Formula, Symmetry, Theory, Lattice vibrational entropy at 50 K [J/(mol K)], Lattice vibrational entropy at 100 K [J/(mol K)], Lattice vibrational entropy at 200 K [J/(mol K)], Lattice vibrational entropy at 298 K [J/(mol K)], Lattice vibrational entropy at 600 K [J/(mol K)], Lattice vibrational entropy at 1000 K [J/(mol K)]
scheelite-type LiBiF4, -, r2SCAN meta-GGA, 15.6, 48.6, 112.2, 161.4, 258.6, 333.0
Zn4MnSe4S, "Imm2, #44", r2SCAN meta-GGA, 46, 127, 261, 351, 520, 646
Ba5Tm8Zn4O21, "I4/m, #87", r2SCAN meta-GGA, 76, 270, 642, 939, 1539, 2010
Cs2FeO4, Pnma, r2SCAN+U, 44.8, 100.8, 178.5, 231.7, 338.8, 423.5
K2Ge(IO3)6, "R-3, #148", r2SCAN meta-GGA, 68, 200, 446, 637, 1042, 1369
ZnBeSe2, "Pmn2_1, #31", r2SCAN meta-GGA, 11.6, 36.8, 82.0, 115.2, 180.4, 230.0
CaS2O7 (calcium disulfate), "P-1, #2", r2SCAN meta-GGA, 27, 67, 137, 194, 325, 439
SnO(SO4), "C2/c, #15", r2SCAN meta-GGA, 10.5, 35.0, 83.3, 123.9, 217.0, 298.2
WMoSe2S2, P-3m1, r2SCAN+rVV10, 10.8, 40.2, 103.8, 153.0, 250.8, 325.2
SnS2O6F2, "P2_1/c, #14", r2SCAN+rVV10, 41, 98, 185, 252, 400, 527
ordered Mg0.8Zn0.2O, "C2/m, #12", r2SCAN meta-GGA, 0.6, 4.2, 17.2, 30.6, 60.6, 84.8
BiSbTe3, "P2/m, #10", r2SCAN+rVV10, 55.0, 121.0, 201.5, 250.0, 336.5, 400.0